Computed values

| crystal | symmetry | system | theory | remark | result | experiment |
|---|---|---|---|---|---|---|
| SrPbGa4O8 | Imm2 | - | DFT (r2SCAN) | - | effective mass of holes in the b direction 2.0 mₑ; a-axis hole effective mass 7.3 mₑ; hole effective mass along c 13 mₑ | - |
| Co2F6K | C2/m, No. 12 | - | r2SCAN+U | - | calculated bandgap 0.2 eV | - |
| Ga4Ir3RhY2 | P-4m2, No. 115 | - | DFT (r2SCAN) | - | worst-axis ρ_0λ 26.3 ×10⁻¹⁶ Ω m² | - |
| Cs3AgSn2Cl9 | P-3m1 | - | r2SCAN+rVV10 | - | ratio of absorption cross-section to particle volume for a small sphere suspended in water at wavelengths of 400 to 700 nm 8.3 μm²/μm³; ratio of absorption cross-section to particle volume for a small sphere suspended in water at wavelengths of 700 to 1350 nm 5.0 μm²/μm³ | - |
| Pt2Se6Sn | P-3m1, No. 164 | biaxially strained by +1.5% in the (0001) plane, cell otherwise fixed | rVV10 | - | softest optical mode frequency at q = 0 (negative if unstable) 21.72 cm⁻¹ | - |
| O10Sr4Zr3 | Pbca, No. 61 | - | G0W0 with spin-orbit coupling | - | calculated bandgap 5.9 eV | - |
| NdRb2S4Tb | P2/m, No. 10 | - | r2SCAN+rVV10 | 4f levels left out | E above hull 4 meV atom⁻¹; mass per unit volume 4.45 g/cm³ | - |
| HgMgP4Si2 | I-4, No. 82 | - | PET-OMAD-S+D3(BJ) (machine-learned potential) | - | elastic stiffness coefficient c44 46.66 GPa; Voigt-Reuss-Hill Poisson ratio ν_VRH 0.321; longitudinal sound velocity v_l (polycrystalline) 5.603 km s⁻¹; isotropic aggregate V_S 2.879 km s⁻¹; θ_D from the mean sound velocity 352.6 K | - |
| RuTi/amorphous Al2O3 | - | - | DFT (r2SCAN) | a learned potential made the glass; this method failed a lab check: effective work function on HfO₂ | effective work function (EWF) 3.97 eV | - |
| ordered In0.125Al0.875N | Cm, No. 8 | substitutional Mg impurity at the In site | r2SCAN with HSE06 band edges | further charges may be stable | acceptor level (0/-) above E_v 0.96 eV; acceptor level (0/-) below E_c 3.57 eV | - |
| C20H10O4 | P-1, No. 2 | - | r2SCAN+rVV10 | - | formation energy from the elements -0.1 eV per atom | - |
| C4NbSc5 | C2/m, No. 12 | - | DFT (r2SCAN) | - | worst-axis ρ_0λ 70.3 ×10⁻¹⁶ Ω m² | - |
| BaAl2O4 (barium aluminum oxide) | P6322, No. 182 | (10-12)-oriented surface | r2SCAN+rVV10 | - | specific surface energy 1.6 J m-2 | - |
| Ho5S7 | C2/m | - | r2SCAN with the coupling to phonons | - | electronic heat capacity coefficient γ_el (r2SCAN functional) 3.90 mJ/(mol K²) | - |
| Ca2H3Br | P-3m1 | - | DFT (r2SCAN) | - | average Ca Bader charge 1.50 e; average H Bader charge -0.72 e; average Br Bader charge -0.82 e | - |
| SrMg4Ir2 | P42/mnm | - | DFT (r2SCAN) | - | G 29.7 GPa; Young's modulus 77.8 GPa; Poisson's ratio ν 0.31; mass per unit volume 6.53 g/cm³; modulus of hydrostatic compression 68.7 GPa; universal anisotropy index A^U 0.67 | - |
| CeNa4Pu3S8 | R-3m, No. 166 | - | r2SCAN shifted to the HSE06 gap | - | calculated absorption onset energy minus bandgap 0.02 eV; direct absorption edge (α = 10 μm⁻¹) 3.06 eV; direct-transition absorption coefficient α(589 nm) 0.00 per μm; theoretical maximum power conversion efficiency of a 0.5 μm thick solar cell from direct absorption 12.7 % | - |
| film of Ta2N(11-2-1) on InSe(0001) [P-6m2] | - | - | r2SCAN+rVV10 with HSE06 band edges | this method failed a lab check: a barrier's change between two metals on one substrate | n-SBH 0.68 eV; p-SBH 0.43 eV | - |
| K2TeI6 | P21/c | I vacancy, site 4e at 0.16 0.0 0.25, in equilibrium with the phases into which the crystal would decompose | r2SCAN+rVV10 with HSE06 band edges | - | formation energy in the +1 charge state with the Fermi level at the valence band maximum -0.05 eV; formation energy in the 0 charge state with the Fermi level at the valence band maximum 0.91 eV; formation energy in the -1 charge state with the Fermi level at the valence band maximum 2.41 eV | - |
| BaGd2Sc2O7 | P42/mnm | - | DFT (r2SCAN) | - | percent expansion of the a axis for 1% volume expansion 0.33; percent change in lattice parameter c per 1% change in volume 0.34 | - |
| Mo2Se2Te4Ti | P3m1, No. 156 | substitutional Sb impurity at the Te site (site 2 of 4), 1-in-16 replacement | M06-SX | doubtful: a hybrid seldom loses a moment, so this one has probably kept a false state from its start | calculated occupied-unoccupied gap 0.000 eV; net spin magnetisation per cell 0.000 μB; largest on-site spin moment 0.002 μB | - |
| IrNaS2 | P-3m1, No. 164 | - | SCAN | - | directionally averaged hole effective mass (harmonic mean) 0.886 mₑ | - |
| AgBaScTe3 | Cmcm, No. 63 | - | r2SCAN+rVV10 | - | K/G 1.86; speed of sound (longitudinal) 3.47 km s⁻¹; transverse wave speed c_T 1.94 km s⁻¹; Debye velocity 2.16 km s⁻¹; Debye temp. 206 K; glass limit of κ_lat 0.42 W m-1 K-1 | - |
| Gd2OS2 | P21/c, No. 14 | - | DFT (r2SCAN) | - | nearest-neighbour Gd–O distance 2.28 Å; nearest-neighbour Gd–S distance 2.78 Å | - |
| N8Si6Sr | Imm2, No. 44 | missing Si atom, 4d site at (0, 0.37, 0.49) | r2SCAN with HSE06 band edges | - | unpaired-electron count n_unp at a net charge of +2 0.00; unpaired-electron count n_unp at a net charge of +1 1; unpaired-electron count n_unp at a net charge of 0 2; unpaired-electron count n_unp at a net charge of -1 1; unpaired-electron count n_unp at a net charge of -2 0.00; unpaired-electron count n_unp at a net charge of -3 1 | - |
| Cd2HgMg4Sb16Zn(611) | I222, No. 23 | - | r2SCAN+rVV10 | may be polar | specific surface energy 0.5 J m-2 | - |
| Au2Sb3 | R-3m | - | r2SCAN+rVV10 | metallic, and in good metals electrons carry most of the heat | K/G 2.93; speed of sound (longitudinal) 3.24 km s⁻¹; transverse wave speed c_T 1.57 km s⁻¹; Debye velocity 1.76 km s⁻¹; Debye temp. 182 K; glass limit of κ_lat 0.43 W m-1 K-1 | - |
| MnTe2 (manganese ditelluride) | C2/m, No. 12 | - | hybrid DFT (HSE06) | - | density of states within about 0.4 eV of the Fermi energy 0.309 states/eV per atom; DOS spin polarization near E_F 59.78 %; largest on-site spin moment 3.901 μB | MnTe2 (pyrite, Pa-3): ordered moment = 5 μB (for Mn) |
| AgIn0.9Al0.1Te2 | I-42d, No. 122 | statistically disordered mixed crystal | hybrid DFT (HSE06) | - | calculated band gap in the presence of spin-orbit coupling 0.90 eV; calculated bowing parameter b of the energy gap 0.23 eV | - |
| LaPd4Au2 | I4/mmm | - | DFT (r2SCAN) | - | average La Bader charge 1.67 e; average Pd Bader charge -0.27 e; average Au Bader charge -0.29 e | - |
| F6FeRe | C2/m, No. 12 | - | hybrid DFT (HSE06) | - | highest Fe on-site moment magnitude within atom-centered spheres 3.49 μB; highest Re on-site moment magnitude within atom-centered spheres 1.50 μB | - |
| melt-quenched amorphous Al50N50 | - | Cl interstitial defect, mean value for the sites sampled | hybrid DFT (HSE06) | this method missed its lab check in oxides; a learned potential made the glass; only 2 of 6 sites gave a value | vertical transition level (+1 → 0) relative to the valence band maximum 3.62 eV; vertical defect level below E_c, charge state +1 to 0 -0.11 eV | - |